Within r²SCAN, beryllium oxide (#216) is found to have a unit cell volume of 54.72 Å³, a number of formula units Z of 4 and a volume per atom of 6.840 Å³. Within RPBE, tantalum (#229) is found to have a conventional cell volume (2 atoms) of 37.23 Å³.